First-principles data

calcium cobalt ruthenium germanide CaCoRuGe$_{2}$ in No. 119; r²SCAN; theoretical band gap 0.0 eV
La6ZnSi2 in Ama2; r²SCAN; theoretical band gap 0.0 eV
InNaGeSe$_{4}$ in No. 14; HSE06; theoretical band gap 2.4 eV
C$_{4}$H$_{6}$N$_{4}$O$_{3}$S$_{2}$ in No. 2; r2SCAN+D4; theoretical band gap 3.6 eV
strontium copper oxide SrCu$_{2}$O$_{2}$ in No. 141; TASK; theoretical band gap 2.4 eV; vs observed: optical gap = 3.3 eV (tetragonal, direct, approximate)
terbium indium sulfide Tb$_{3}$InS$_{6}$ in No. 58; HSE06 (remark: 4f levels left out); theoretical band gap 1.8 eV
zirconium tin sulfide ZrSn$_{2}$S$_{6}$ in No. 162; DD-r2SCANH with spin-orbit coupling; theoretical band gap 1.6 eV
KCeTe2 in R-3m; HSE06; theoretical band gap 2.2 eV
Ga$_{2}$TeS in No. 156, ordering with P3m1 symmetry, 17% of pairs unlike; r2SCAN+D3(BJ); theoretical band gap 0.4 eV
calcium bismuth fluoride Ca$_{2}$BiF in No. 129; HSE06; theoretical band gap 1.5 eV
1T-iron(II) iodide; B3LYP (remark: it relaxed far from the starting structure); theoretical band gap 3.1 eV
Ga$_{2}$SeS in No. 160, ordering with R3m symmetry, 50% of pairs unlike; HSE06+D3; theoretical band gap 2.2 eV